First-principles data

formula; space group; system; functional; remark; result
C14H10CuN6O4; Cc; -; r2SCAN+rVV10; -; site moments (Cu) 0.69 μB
C32H28Cu2N4O12; P-1; -; r2SCAN+rVV10; -; site moments (Cu) 0.67 μB
Rb5LiO2Te; P4/mmm; Rb on Li's site; r2SCAN+rVV10 with HSE06 band edges; -; "zero phonon line (electron capture at charge +1) 1.32 eV; relaxation energy (electron capture at charge +1) 0.47 eV; mean phonon energy (electron capture at charge +1) 31 meV; lower bound on the Huang Rhys factor (electron capture at charge +1) 15.2; emission peak if radiative (electron capture at charge +1) 0.85 eV"
Sr4Al6PoO12; I-43m; -; r2SCAN meta-GGA; -; formation energy -3.21 eV per atom
pyrochlore Sc2Si2O7; Fd-3m; Al replacing Si (Al_Si), defect formation energy minimized over growth conditions; r2SCAN with HSE06 band edges; further charges may be stable; formation energy with Fermi level in mid gap -0.41 eV
YAB (YAl3(BO3)4); R32; (01-12) surface; r2SCAN meta-GGA; -; surface energy 1.75 J/m²
Sr2AgZn7; P-4m2; -; r2SCAN meta-GGA; -; "absorption of a small sphere in water (400 to 700 nm) 24 μm²/μm³; absorption of a small sphere in water (700 to 1350 nm) 3.4 μm²/μm³"
Ca5Si2N6; C2/m; P replacing Si (P_Si), Wyckoff position 4i (0.35, 0, 0.93); r2SCAN with HSE06 band edges; further charges may be stable; "transition level above valence band (+1/-1) 2.70 eV; transition level below conduction band (+1/-1) 1.02 eV"